Calculated properties

Sr2Zn(SeO3)3 (P-1) | r²SCAN shifted to the HSE06 gap | refractive index at 589 nm (at 47° from a): 1.82 | refractive index at 589 nm (at 38° from b): 1.84 | refractive index at 589 nm (at 46° from c): 1.87
NaCuCl3 (P-1) | r²SCAN+rVV10 shifted to the HSE06 gap | refractive index at 589 nm (at 39° from a): 1.65 | refractive index at 589 nm (at 28° from b): 1.90 | refractive index at 589 nm (at 24° from c): 2.05
KGa(SeO3)2 (Pnma) | r²SCAN shifted to the HSE06 gap | refractive index at 589 nm (along a): 1.85 | refractive index at 589 nm (along b): 1.88 | refractive index at 589 nm (along c): 1.78
C13H9IN2O6 (P-1) | r²SCAN+rVV10 shifted to the HSE06 gap | refractive index at 589 nm (at 40° from a): 1.56 | refractive index at 589 nm (at 37° from c): 2.01 | refractive index at 589 nm (at 51° from a): 2.13
RbNaCu2F8 (I-4) | r²SCAN shifted to the HSE06 gap | refractive index at 589 nm (across c): 1.79 | refractive index at 589 nm (along c): 1.41
PtSe (P4_2/mmc) | r²SCAN shifted to the HSE06 gap | refractive index at 589 nm (across c): 3.72 | refractive index at 589 nm (along c): 5.37
Rb2LaGdO4 (P-3m1) | r²SCAN shifted to the HSE06 gap | refractive index at 589 nm (across c): 1.92 | refractive index at 589 nm (along c): 1.84
α-TeO2 (P41212) | r²SCAN shifted to the HSE06 gap | refractive index at 589 nm (across c): 2.25 | refractive index at 589 nm (along c): 2.37; vs measured: refractive index 2.26 (in the basal plane), refractive index 2.43 (paratellurite, single crystal, at 589.3 nm, along c)
KInGe2O6 (C2/c) | r²SCAN shifted to the HSE06 gap | refractive index at 589 nm (at 13° from c): 1.77 | refractive index at 589 nm (along b): 1.79 | refractive index at 589 nm (at 28° from a): 1.80
Ga2Po5 (I4/m) | r²SCAN shifted to the HSE06 gap + SOC | refractive index at 589 nm (across c): 3.29 | refractive index at 589 nm (along c): 4.00
C8H20Cu3N2O14P4 (P-1) | r²SCAN+rVV10 shifted to the HSE06 gap | refractive index at 589 nm (nearly perpendicular to the bc plane): 1.61 | refractive index at 589 nm (at 6° from c): 1.67 | refractive index at 589 nm (at 29° from b): 1.69
Zr3O3N2 (Cm) | r²SCAN shifted to the HSE06 gap | refractive index at 589 nm (at 6° from a): 2.24 | refractive index at 589 nm (nearly perpendicular to the ab plane): 2.32 | refractive index at 589 nm (along b): 2.44